DFT results

DFT (r2SCAN) gives orthorhombic Y2Ir2In (space group Immm) a λ_dip (reflectance) of 520 nm and a reflectance at the dip minimum of 40 %. DFT (r2SCAN) predicts that tetragonal La2TaRh3As4 (space group P-4m2) has a total magnetic moment per atom of 0.08 μB per atom. DFT (r2SCAN) predicts that tetragonal La2MgP2 (space group P4/mbm) has a B0 of 70 GPa. r2SCAN+rVV10 predicts that monoclinic Sr5As2P6 (space group C2/m) (at 600 kelvin) has a κL,a of 1.5 W m-1 K-1, a κL along b of 1.6 W m-1 K-1 and a lattice thermal conductivity κl in the c direction of 1.6 W m-1 K-1. DFT (r2SCAN) gives CrMnAu2 (space group I-4m2) a density of states at the Fermi energy including spin-orbit interaction of 0.38 per eV per atom. DFT-PBEsol predicts that orthorhombic Fe5PtPdNi (space group Amm2) (ε_biax = +1% in the (001) plane) has a near-Fermi-level density of states (DOS, window half-width ≈ 0.2 eV) of 0.888 states/eV per atom, a spin polarisation near the Fermi level of -49.26 %, a largest atomic spin magnetic moment of 2.684 μB, an E(ε) − E(0) of 1.220 meV per atom and a mean in-plane normal stress in the tension-positive convention of 1.631 GPa. r2SCAN + SOC predicts that electrons in ilmenite-type MgSnO3 (space group R-3) has a Seebeck coefficient at 300 K and a carrier concentration of 1e+18 cm⁻³ of -348 uV/K, a Seebeck coefficient at 300 K and a carrier concentration of 1e+19 cm⁻³ of -164 uV/K and a Seebeck coefficient at 300 K and a carrier concentration of 1e+20 cm⁻³ of -46 uV/K. r2SCAN+rVV10 predicts that marcasite-type RuP2 (space group Pnnm) has a D_calc of 6.23 g/cm³ and an E_coh per atom of 5.30 eV/atom. Measurements on it find a density of 6.256 g/cm³ (loellingite, 298 K). DFT (r2SCAN) predicts that Ba2Lu2O5 (space group Ima2) has an rms displacement of Ba along the a axis at 298 K of 0.081 Å, an rms displacement of Ba along the b axis at 298 K of 0.088 Å, a u_rms of Ba along c at 298 K of 0.098 Å, an rms displacement of Lu along the a axis at 298 K of 0.076 Å, an rms displacement of Lu along the b axis at 298 K of 0.070 Å and a u_rms of Lu along c at 298 K of 0.072 Å. DFT (r2SCAN) predicts that tetragonal NiPdGe (space group P4/nmm) has a volume per atom of 13.5 Å³ per atom. r2SCAN + SOC gives holes in tetragonal Ba2OSe (space group P4/nmm) a Seebeck coefficient at 900 K and a carrier concentration of 1e+18 cm⁻³ of 784 uV/K, a Seebeck coefficient at 900 K and a carrier concentration of 1e+19 cm⁻³ of 586 uV/K, a Seebeck coefficient at 900 K and a carrier concentration of 1e+20 cm⁻³ of 389 uV/K and a Seebeck coefficient at 900 K and a carrier concentration of 1e+21 cm⁻³ of 197 uV/K. DFT (r2SCAN) predicts that hexagonal Mg2AuAl3 (space group P6_3/mmc) has a C11 of 139 GPa, a C12 of 59.2 GPa, a C13 of 51.8 GPa, a C33 of 184 GPa and a C44 of 43.6 GPa.